Computed values

Sr<sub>3</sub>BiO<sub>3</sub>Cl<sub>3</sub> [Pnma]
functional: r²SCAN
bulk modulus K: 35 GPa

CsAu<sub>3</sub>SnSi<sub>2</sub>Te<sub>6</sub> [P3]
functional: r2SCAN+rVV10
bulk modulus K: 15 GPa

Sc<sub>3</sub>Rh<sub>3</sub>SiS<sub>2</sub> [P-62m]
functional: r²SCAN
bulk modulus K: 159 GPa

ordered Mg<sub>2</sub>Sn<sub>0.75</sub>Si<sub>0.25</sub> [Pm-3m]
functional: r²SCAN
bulk modulus K: 49 GPa

Tb3Ni6Al2 [Im-3m]
functional: r²SCAN
bulk modulus K: 108 GPa

TaNi<sub>2</sub>B<sub>2</sub> [I4/mmm]
functional: r²SCAN
bulk modulus K: 298 GPa

Sr<sub>3</sub>Cl<sub>2</sub>F<sub>4</sub> [I4/mmm]
functional: r2SCAN+rVV10
bulk modulus K: 63 GPa

CuSe<sub>3</sub>Br [Pmna]
functional: r2SCAN, Reuss's bound at 300 K
bulk modulus K: 14 GPa

Ag<sub>2</sub>SbTe<sub>3</sub> [Immm]
functional: r2SCAN+rVV10
bulk modulus K: 62 GPa

K<sub>3</sub>Ge(OH)S<sub>3</sub>·H<sub>2</sub>O [P-1]
functional: r2SCAN+rVV10
bulk modulus K: 23 GPa

beta-SbBr<sub>3</sub>
functional: r2SCAN+rVV10
bulk modulus K: 10 GPa

Mg<sub>8</sub>PdAu<sub>2</sub> [Immm]
functional: PBEsol
bulk modulus K: 64 GPa

B1 TaC
functional: revPBE
bulk modulus K: 317 GPa
observed: bulk modulus = 330 GPa

Sc6PdAs2S3 [C2/m]
functional: r²SCAN
bulk modulus K: 96 GPa

TiTa2C3 [Immm]
functional: r²SCAN
bulk modulus K: 315 GPa

RuIrCo<sub>4</sub> [Amm2]
functional: PBEsol
bulk modulus K: 272 GPa